Q: What does DFT-r2SCAN give for Ga3 Ge2 Pt1 Y3 in P-62m, #189?
A: The Fermi-level density of states is 0.38 per eV per atom.

Task: estimate the DFT-r2SCAN result for Hg1 Mg1 Na1 Sb1 in F-43m, #216.
Answer: convex hull distance ΔE$_{hull}$ 127 meV/atom, cohesion energy 1.82 eV atom⁻¹, ρ 6.40 g cm⁻³ and ΔE$_{f}$ with SOC -0.374 eV atom⁻¹

Q: What does r²SCAN+rVV10 give for K8Bi2Te in Immm?
A: The 5s orbital population per Te atom (occupied states) is 1.8, the centroid of the occupied Te 5s PDOS (E$_{VBM}$ = 0) is -10.43 eV, the 5p orbital population per Te atom (occupied states) is 5.3 and the centroid of the occupied Te 5p PDOS (E$_{VBM}$ = 0) is -2.09 eV.

Task: estimate the DFT-r2SCAN result for Ag1 Au1 Ti1 in P4/nmm, #129.
Answer: ρλ along the worst axis 28.2 ×10⁻¹⁶ Ω m²

Task: estimate the DFT-r2SCAN result for Co1 La2 in C2/m, #12.
Answer: optical absorption per unit volume of a small spherical particle in water between 400 and 700 nm 14 μm²/μm³ and optical absorption per unit volume of a small spherical particle in water between 700 and 1350 nm 4.7 μm²/μm³

Task: estimate the DFT (LDA) result for LiTi$_{2}$O$_{4}$ spinel.
Answer: calculated energy gap 0.00 eV

Task: estimate the r²SCAN0 result for Be2 S4 Se1 Zn3 in I-4m2, #119.
Answer: calculated energy gap 4.84 eV

Task: estimate the DFT-r2SCAN result for Cu6InGe in Pmm2.
Answer: 4s orbital population per Ge atom (occupied states) 1.6, barycentre of the filled part of the Ge 4s band referenced to the Fermi energy -9.02 eV, 4p orbital population per Ge atom (occupied states) 3.4 and barycentre of the filled part of the Ge 4p band referenced to the Fermi energy -4.17 eV

Q: What does r²SCAN+D4 give for Bi1 O8 Sb3 in C2, #5?
A: The average electronic part of the relative permittivity is 4.889 and the n$_{avg}$ (long-wavelength limit, mean over directions) is 2.211.

Q: What does DFT-HSE06 give for B1 Ga1 O3 in P6$_{3}$22, #182?
A: The magnetization M is 0.00 μB/atom.

Q: What does DFT-r2SCAN give for Cu2 Sc1 Zn2 in P2$_{1}$/m, #11?
A: The ε$_{2}$^inter(0.5 eV) is 63, the ε$_{2}$^inter(0.75 eV) is 43, the ε$_{2}$^inter(1 eV) is 30, the ε$_{2}$^inter(1.25 eV) is 27, the ε$_{2}$^inter(1.5 eV) is 25 and the ε$_{2}$^inter(2 eV) is 20.

Task: estimate the DFT-r2SCAN result for Ge2 Nb1 Sb2 Zr1 in P4mm, #99.
Answer: Fermi-level density of states 0.28 per eV per atom

Task: estimate the DFT-r2SCAN result for Ag2 Al2 Ga4 Mg3 in P-3m1, #164.
Answer: intensity reflection coefficient at 450 nm 70 %, intensity reflection coefficient at 550 nm 71 %, intensity reflection coefficient at 633 nm 68 % and intensity reflection coefficient at 650 nm 67 %

Task: estimate the DFT-r2SCAN result for Ca4 In5 La1 in P4/mmm, #123.
Answer: optical dielectric constant (real part, 633 nm) -9.0 and Im(ε) at 633 nm 16

Q: What does DFT-r2SCAN give for double perovskite Sr$_{2}$CaReO$_{6}$?
A: The calculated E$_{g}$ (with SOC) is 0.00 eV.

Task: estimate the DFT-r2SCAN result for As2 Fe1 Ir1 Rb1 in I-4m2, #119.
Answer: Fermi-level density of states 0.12 per eV per atom